- vanadium pentoxide [Pnma], n-type carriers: r2SCAN + spin-orbit coupling maximum S²σ/τ at 300 K 9.3 ×10¹⁰ W/(m K² s), maximum S²σ/τ at 600 K 16 ×10¹⁰ W/(m K² s), maximum S²σ/τ at 900 K 17 ×10¹⁰ W/(m K² s)
- CsTbS2 [P6_3/mmc], free holes: r2SCAN + spin-orbit coupling maximum S²σ/τ at 300 K 7.9 ×10¹⁰ W/(m K² s), maximum S²σ/τ at 600 K 21 ×10¹⁰ W/(m K² s), maximum S²σ/τ at 900 K 37 ×10¹⁰ W/(m K² s)
- Ta2FePtSn2 [I-42d], n-type carriers: HSE06 + spin-orbit coupling maximum S²σ/τ at 300 K 7.1 ×10¹⁰ W/(m K² s), maximum S²σ/τ at 600 K 20 ×10¹⁰ W/(m K² s), maximum S²σ/τ at 900 K 39 ×10¹⁰ W/(m K² s)
- Tl3VO4 [Imm2], holes: HSE06 + spin-orbit coupling (PF/τ)_max (300 K, abs(S) ≥ 100 μV/K) 11 ×10¹⁰ W/(m K² s)